Task: estimate the r2SCAN result for SrMg2Zn2Si2 (R-3m).
Answer: DOS at E_F 0.24 per eV per atom

Task: estimate the r2SCAN result for LaSc2Ir9 (R-3m).
Answer: DOS at E_F 1.12 per eV per atom

Task: estimate the r2SCAN result for BaLa5Zn4 (P4/mmm).
Answer: DOS at E_F 0.95 per eV per atom

Q: What does r2SCAN give for MnRhCuAu (I-4m2)?
A: The DOS at E_F is 0.56 per eV per atom.

Task: estimate the r2SCAN result for Zn5Ga2Al12 (Immm).
Answer: DOS at E_F 0.35 per eV per atom

Q: What does r2SCAN give for RhIrZn2 (Fm-3m)?
A: The DOS at E_F is 0.58 per eV per atom.

Q: What does r2SCAN give for Sm2Ru3Ge5 (Ibam)?
A: The DOS at E_F is 0.15 per eV per atom.

Task: estimate the r2SCAN result for Sc4SiTeSe2 (P2/m).
Answer: DOS at E_F 0.42 per eV per atom

Q: What does r2SCAN give for SrYCu2 (Amm2)?
A: The DOS at E_F is 0.73 per eV per atom.

Q: What does r2SCAN give for Ba3Ca2Au3 (Cmcm)?
A: The DOS at E_F is 0.83 per eV per atom.

Q: What does r2SCAN give for TiNi2Zn (P4/mmm)?
A: The DOS at E_F is 0.74 per eV per atom.

Task: estimate the r2SCAN result for HfPdZnIn (F-43m).
Answer: DOS at E_F 0.33 per eV per atom